Computed values

Crystal	Space group	Method	Result
InAl	P21/m	r2SCAN	convex hull distance ΔE_hull 114 meV/atom; E_coh 2.88 eV per atom; Fermi-level density of states 0.40 per eV per atom; Sommerfeld parameter γ from the bare DOS at EF 1.88 mJ/(mol K²); mass per unit volume 5.55 g/cc
Sc3Ni2	P-3m1	r2SCAN	convex hull distance ΔE_hull 54 meV/atom; E_coh 4.61 eV per atom; Fermi-level density of states 0.51 per eV per atom; Sommerfeld parameter γ from the bare DOS at EF 6.00 mJ/(mol K²); mass per unit volume 4.59 g/cc
YbFeON	Pca21	r2SCAN	convex hull distance ΔE_hull 185 meV/atom; E_coh 5.16 eV per atom; Fermi-level density of states 0.41 per eV per atom; Sommerfeld parameter γ from the bare DOS at EF 3.92 mJ/(mol K²); mass per unit volume 7.85 g/cc; energy of formation including the spin-orbit interaction -1.596 eV per atom
Sc4NbN5	Immm	r2SCAN	convex hull distance ΔE_hull 36 meV/atom; E_coh 6.67 eV per atom; Fermi-level density of states 0.19 per eV per atom; Sommerfeld parameter γ from the bare DOS at EF 4.4 mJ/(mol K²); mass per unit volume 5.12 g/cc
ZrCoAu	Cmcm	r2SCAN	convex hull distance ΔE_hull 51 meV/atom; E_coh 5.02 eV per atom; Fermi-level density of states 0.43 per eV per atom; Sommerfeld parameter γ from the bare DOS at EF 3.06 mJ/(mol K²); mass per unit volume 11.45 g/cc; energy of formation including the spin-orbit interaction -0.423 eV per atom
BaInGa2Sn	Imm2	r2SCAN	convex hull distance ΔE_hull 37 meV/atom; E_coh 3.13 eV per atom; Fermi-level density of states 0.23 per eV per atom; Sommerfeld parameter γ from the bare DOS at EF 2.65 mJ/(mol K²); mass per unit volume 6.29 g/cc; energy of formation including the spin-orbit interaction -0.452 eV per atom
YCu2ZnGa	Imm2	r2SCAN	convex hull distance ΔE_hull 84 meV/atom; E_coh 3.58 eV per atom; Fermi-level density of states 0.54 per eV per atom; Sommerfeld parameter γ from the bare DOS at EF 6.35 mJ/(mol K²); mass per unit volume 6.94 g/cc
Sc3Ga4Ge2	P-62m	r2SCAN	convex hull distance ΔE_hull 84 meV/atom; E_coh 4.02 eV per atom; Fermi-level density of states 0.39 per eV per atom; Sommerfeld parameter γ from the bare DOS at EF 8.37 mJ/(mol K²); mass per unit volume 5.78 g/cc
Y2Au6Al	P-3m1	r2SCAN	convex hull distance ΔE_hull 57 meV/atom; E_coh 4.30 eV per atom; Fermi-level density of states 0.37 per eV per atom; Sommerfeld parameter γ from the bare DOS at EF 7.83 mJ/(mol K²); mass per unit volume 12.79 g/cc; energy of formation including the spin-orbit interaction -0.714 eV per atom
ZrFe4Ga8	I4/mmm	r2SCAN	convex hull distance ΔE_hull 51 meV/atom; E_coh 3.82 eV per atom; Fermi-level density of states 0.43 per eV per atom; Sommerfeld parameter γ from the bare DOS at EF 13.1 mJ/(mol K²); mass per unit volume 7.78 g/cc
Ti2NbPtN	P4/mmm	r2SCAN	convex hull distance ΔE_hull 90 meV/atom; E_coh 6.40 eV per atom; Fermi-level density of states 0.57 per eV per atom; Sommerfeld parameter γ from the bare DOS at EF 6.70 mJ/(mol K²); mass per unit volume 9.39 g/cc; energy of formation including the spin-orbit interaction -1.143 eV per atom
Pt2FeAl	I4/mmm	r2SCAN	convex hull distance ΔE_hull 38 meV/atom; E_coh 5.59 eV per atom; Fermi-level density of states 0.31 per eV per atom; Sommerfeld parameter γ from the bare DOS at EF 2.96 mJ/(mol K²); mass per unit volume 13.93 g/cc; energy of formation including the spin-orbit interaction -0.664 eV per atom
Ti2CuAu	Pmma	r2SCAN	convex hull distance ΔE_hull 32 meV/atom; E_coh 4.46 eV per atom; Fermi-level density of states 0.52 per eV per atom; Sommerfeld parameter γ from the bare DOS at EF 4.88 mJ/(mol K²); mass per unit volume 9.49 g/cc; energy of formation including the spin-orbit interaction -0.314 eV per atom
Er10Mn13C18	I-43m	r2SCAN	convex hull distance ΔE_hull 0.0 meV/atom; Fermi-level density of states 0.14 per eV per atom; Sommerfeld parameter γ from the bare DOS at EF 13.5 mJ/(mol K²); mass per unit volume 8.46 g/cc; net moment of the non-4f electrons 4.87 μB per formula unit
V3Cr2	I4/mmm	r2SCAN	convex hull distance ΔE_hull 19 meV/atom; E_coh 4.18 eV per atom; Fermi-level density of states 0.96 per eV per atom; Sommerfeld parameter γ from the bare DOS at EF 11.25 mJ/(mol K²); mass per unit volume 6.75 g/cc
Ni4Cu5	I4/mmm	r2SCAN	convex hull distance ΔE_hull 55 meV/atom; E_coh 4.18 eV per atom; Fermi-level density of states 0.84 per eV per atom; Sommerfeld parameter γ from the bare DOS at EF 17.82 mJ/(mol K²); mass per unit volume 9.31 g/cc
FeCoIr2	I-4m2	r2SCAN	convex hull distance ΔE_hull 101 meV/atom; E_coh 5.93 eV per atom; Fermi-level density of states 0.88 per eV per atom; Sommerfeld parameter γ from the bare DOS at EF 8.32 mJ/(mol K²); mass per unit volume 16.06 g/cc; energy of formation including the spin-orbit interaction -0.027 eV per atom
Ce5Hf2O12	C2/m	r2SCAN+U	convex hull distance ΔE_hull 32 meV/atom; Fermi-level density of states 0.84 per eV per atom; Sommerfeld parameter γ from the bare DOS at EF 37.4 mJ/(mol K²); mass per unit volume 7.19 g/cc; electronic density of states N(EF) with SO coupling 0.84 per eV per atom
Sr2AlGe3	Pnma	r2SCAN	convex hull distance ΔE_hull 6 meV/atom; E_coh 3.72 eV per atom; Fermi-level density of states 0.21 per eV per atom; Sommerfeld parameter γ from the bare DOS at EF 3.00 mJ/(mol K²); mass per unit volume 4.53 g/cc
Ce2TeSe3	Pma2	r2SCAN+rVV10	convex hull distance ΔE_hull 35 meV/atom; E_coh 5.04 eV per atom; Fermi-level density of states 0.07 per eV per atom; Sommerfeld parameter γ from the bare DOS at EF 1.02 mJ/(mol K²); mass per unit volume 6.72 g/cc; energy of formation including the spin-orbit interaction -1.821 eV per atom
Pd4AgSb	C2/m	r2SCAN	convex hull distance ΔE_hull 59 meV/atom; E_coh 3.89 eV per atom; Fermi-level density of states 0.40 per eV per atom; Sommerfeld parameter γ from the bare DOS at EF 5.70 mJ/(mol K²); mass per unit volume 11.22 g/cc; energy of formation including the spin-orbit interaction -0.247 eV per atom
CoPtSe4	C2/m	r2SCAN+rVV10	convex hull distance ΔE_hull 27 meV/atom; E_coh 4.03 eV per atom; Fermi-level density of states 0.24 per eV per atom; Sommerfeld parameter γ from the bare DOS at EF 3.36 mJ/(mol K²); mass per unit volume 8.25 g/cc; energy of formation including the spin-orbit interaction -0.374 eV per atom
CaLaIn2	P4/mmm	r2SCAN	convex hull distance ΔE_hull 19 meV/atom; E_coh 3.31 eV per atom; Fermi-level density of states 0.52 per eV per atom; Sommerfeld parameter γ from the bare DOS at EF 4.92 mJ/(mol K²); mass per unit volume 5.65 g/cc
MnCuAu5	P4/mmm	r2SCAN	convex hull distance ΔE_hull 45 meV/atom; E_coh 3.58 eV per atom; Fermi-level density of states 0.23 per eV per atom; Sommerfeld parameter γ from the bare DOS at EF 3.85 mJ/(mol K²); mass per unit volume 15.29 g/cc; energy of formation including the spin-orbit interaction -0.124 eV per atom